Computed values

CeBrCl3 (C2/m) was studied in r2SCAN+rVV10, where its E above hull equals 49 meV atom⁻¹, its cohesive energy equals 4.11 eV/atom and its density equals 4.03 g cm⁻³. triclinic (B2H4Br2)(H2) (P-1, No. 2) was studied in r2SCAN+rVV10, where its E above hull equals 0.0 meV atom⁻¹, its cohesive energy equals 3.14 eV/atom and its density equals 2.07 g cm⁻³. Within r2SCAN+rVV10, rhombohedral KLuSe2 (R-3m, No. 166) is found to have an E above hull of 0.0 meV atom⁻¹, a cohesive energy of 4.72 eV/atom and a density of 5.65 g cm⁻³. Within r2SCAN+rVV10, triclinic (H3O)BF4 (P-1, No. 2) is found to have an E above hull of 0.0 meV atom⁻¹, a cohesive energy of 4.36 eV/atom and a density of 2.27 g cm⁻³. Within r2SCAN meta-GGA, Lu2Ge2O7 (P-1) is found to have an E above hull of 46 meV atom⁻¹, a cohesive energy of 6.09 eV/atom and a density of 7.48 g cm⁻³. Within r2SCAN+rVV10, SnSb4Se7 (P-3m1) is found to have an E above hull of 22 meV atom⁻¹, a cohesive energy of 3.09 eV/atom, a density of 5.91 g cm⁻³ and an E_form (SOC) of -0.289 eV/atom. Within r2SCAN+U, trigonal Na2UF6 (P-3, No. 147) is found to have an E above hull of 0.0 meV atom⁻¹ and a density of 5.75 g cm⁻³. In the lab, Na2UF6 (α, disordered fluorite type, Fm-3m) shows a density of 5.08 g/cm³ (X-ray density, X-ray diffraction). Na4NiTeO6 (P-1) was studied in r2SCAN+U, where its E above hull equals 0.0 meV atom⁻¹, its density equals 4.54 g cm⁻³ and its E_form (SOC) equals -1.707 eV/atom. Within r2SCAN meta-GGA, rhombohedral Th3PuO8 (R-3m, No. 166) is found to have an E above hull of 12 meV atom⁻¹, a cohesive energy of 7.68 eV/atom, a density of 10.35 g cm⁻³ and an E_form (SOC) of -4.034 eV/atom. Within r2SCAN meta-GGA, tetragonal Sr2CuO2Se (P4/mmm, No. 123) is found to have an E above hull of 24 meV atom⁻¹, a cohesive energy of 4.70 eV/atom and a density of 5.46 g cm⁻³. Within r2SCAN meta-GGA, tetragonal CaMgS2 (P4/mmm, No. 123) is found to have an E above hull of 80 meV atom⁻¹, a cohesive energy of 4.41 eV/atom and a density of 2.59 g cm⁻³. orthorhombic Tl2CdInCl5 (Immm, No. 71) was studied in r2SCAN+rVV10, where its E above hull equals 91 meV atom⁻¹, its cohesive energy equals 2.87 eV/atom, its density equals 4.93 g cm⁻³ and its E_form (SOC) equals -1.135 eV/atom. Within r2SCAN meta-GGA, triclinic Cu2ZnSnSe3S (P1, No. 1) is found to have an E above hull of 16 meV atom⁻¹, a cohesive energy of 3.38 eV/atom, a density of 5.42 g cm⁻³ and an E_form (SOC) of -0.495 eV/atom. rhombohedral MnPSe3 (R-3, No. 148) was studied in r2SCAN+rVV10, where its E above hull equals 0.0 meV atom⁻¹, its cohesive energy equals 3.53 eV/atom and its density equals 4.58 g cm⁻³. Within r2SCAN+rVV10, triclinic C18H28Br2O2 (P-1, No. 2) is found to have an E above hull of 129 meV atom⁻¹, a cohesive energy of 4.44 eV/atom and a density of 1.61 g cm⁻³. rhombohedral NaAgCl2 (R-3m, No. 166) was studied in r2SCAN meta-GGA, where its E above hull equals 8 meV atom⁻¹, its cohesive energy equals 3.00 eV/atom and its density equals 3.86 g cm⁻³. rhombohedral Ni2FePaO6 (R3, No. 146) was studied in r2SCAN+U, where its E above hull equals 85 meV atom⁻¹, its density equals 7.33 g cm⁻³ and its E_form (SOC) equals -2.239 eV/atom. monoclinic K3Ce2NpN6 (C2/m, No. 12) was studied in r2SCAN meta-GGA, where its E above hull equals 23 meV atom⁻¹, its cohesive energy equals 4.66 eV/atom, its density equals 5.72 g cm⁻³ and its E_form (SOC) equals -1.058 eV/atom. Within r2SCAN+rVV10, monoclinic C4H10Cl4S2Te (P2_1, No. 4) is found to have an E above hull of 14 meV atom⁻¹, a cohesive energy of 3.58 eV/atom, a density of 2.17 g cm⁻³ and an E_form (SOC) of -0.331 eV/atom. α-cristobalite SiO2 (P41212) was studied in r2SCAN meta-GGA, where its E above hull equals 7 meV atom⁻¹, its cohesive energy equals 6.46 eV/atom and its density equals 2.32 g cm⁻³. In the lab, it shows a cohesive energy of 6.4 eV per atom (α-cristobalite) and a density of 2.26 g/cm³ (cristobalite, X-ray density, phase in fly ash sintered at 1200 C, X-ray diffraction). monoclinic Rb2NaTl3I6 (C2/m, No. 12) was studied in r2SCAN+rVV10, where its E above hull equals 27 meV atom⁻¹, its cohesive energy equals 2.70 eV/atom, its density equals 5.09 g cm⁻³ and its E_form (SOC) equals -1.101 eV/atom. Within r2SCAN+U, tetragonal Rb2PaPuO6 (P4/mmm, No. 123) is found to have an E above hull of 22 meV atom⁻¹ and a density of 7.54 g cm⁻³. Within r2SCAN meta-GGA, tetragonal CuMgO2 (I4_1/amd, No. 141) is found to have an E above hull of 56 meV atom⁻¹, a cohesive energy of 4.64 eV/atom and a density of 5.12 g cm⁻³. Within r2SCAN+U, triclinic FeV2(PO4)3 (P-1, No. 2) is found to have an E above hull of 21 meV atom⁻¹ and a density of 3.39 g cm⁻³.